DFT results

Within PBE+rVV10L, InGaTe2 [I222] is found to have a cell volume of 476.7 Å³ and a number of formula units Z of 4.

Within r2SCAN, Pt3CuAl4 [#47] is found to have a conventional cell volume (Z = 1) of 112.4 Å³.

SrMn3HfN5 [#129] was studied in r2SCAN, where its unit-cell volume (Z = 2) equals 286.2 Å³.

Within WC, SnAl3 [#65] is found to have a unit cell volume (8 atoms) of 155.2 Å³ and a volume per atom of 19.41 Å³.

Within PBEsol, ZnO [F-43m] is found to have a unit cell volume of 94.11 Å³ and a number of formula units Z of 4.

BaSc6In7Te14 [#148] was studied in r²SCAN+rVV10, where its cell volume (hexagonal axes) equals 2610 Å³ and its number of formula units Z equals 3.

Within r2SCAN, GaAl4As5 [Imm2] is found to have a volume of the unit cell of 457.2 Å³, a number of formula units Z of 2 and a volume per atom of 22.86 Å³.

Within r2SCAN, SiGe [#156] is found to have a conventional cell volume of 425.9 Å³ and a number of formula units Z of 10.

MgAg2SiTeSe3 [Cc] was studied in PET-OMAD-S (machine-learned potential), where its unit cell volume (32 atoms) equals 841.6 Å³ and its volume per atom equals 26.30 Å³.

MgZnSi2P4 [I-4] was studied in HSE06, where its unit cell volume (16 atoms) equals 319.4 Å³.

Within r2SCAN, SrAl2O4 [P21] is found to have a unit-cell volume (Z = 4) of 383.6 Å³.

Within r²SCANh, RbMn4O8 [#8] is found to have a unit cell volume of 282.1 Å³ and a number of atoms in the cell of 26.